DFT results

- Li2ZnSnS4 (space group I-4), against: ZnS: G0W0 from r2SCAN theoretical band gap by G0W0 3.95 eV [measured: Li2ZnSnS4 (phase not stated): band gap 2.87 eV]
- VMnGa (space group I4mm): DFT (r2SCAN) (remark: without LO-TO splitting) highest zone-center phonon 359 cm-1